{"formula": "defect chalcopyrite ZnAl₂Se₄", "xc": "HSEsol", "unit cell volume (Z = 2) [Å³]": 329.3}
{"formula": "TaPtAl", "sg": "Imma", "xc": "r2SCAN", "unit cell volume [Å³]": 186.3, "number of atoms in the cell": 12}
{"formula": "Li₅Ni₂Cu₁₃", "sg": "R-3m, no. 166", "xc": "r2SCAN", "unit cell volume (hexagonal axes) [Å³]": 695.4, "number of atoms in the cell": 60}
{"formula": "YAlP₂", "sg": "P3m1, no. 156", "xc": "PBEsol", "unit cell volume [Å³]": 100.6, "number of formula units Z": 1, "volume per atom [Å³]": 25.15}
{"formula": "SnSi₃", "sg": "C2/m, no. 12", "xc": "PET-OMat-S (machine-learned potential)", "unit cell volume (16 atoms) [Å³]": 380.5}
{"formula": "Mo2WVSe5Te3", "sg": "Pm", "xc": "rev-vdW-DF2", "unit cell volume (Z = 1) [Å³]": 268.0, "volume per atom [Å³]": 22.34}
{"formula": "InGaAsBi", "sg": "P3m1, no. 156", "xc": "HSE06", "unit cell volume (Z = 1) [Å³]": 120.7}
{"formula": "Pd4AgAl5", "sg": "P4/mmm", "xc": "HSE03", "unit cell volume (Z = 1) [Å³]": 146.8}
{"formula": "TiO₂-II", "sg": "Pbcn, no. 60", "xc": "PET-OMAD-S (machine-learned potential)", "unit cell volume (Z = 4) [Å³]": 121.5}
{"formula": "ZrV2H4", "sg": "I41/a", "xc": "r2SCAN", "unit cell volume (28 atoms) [Å³]": 232.7, "volume per atom [Å³]": 8.310}
{"formula": "L12 AuAg₃", "xc": "PBEsol", "unit cell volume (4 atoms) [Å³]": 66.67}
{"formula": "TiRuNiZn", "sg": "Pmmm, no. 47", "xc": "PBEsol", "unit cell volume [Å³]": 51.24, "number of atoms in the cell": 4, "volume per atom [Å³]": 12.81}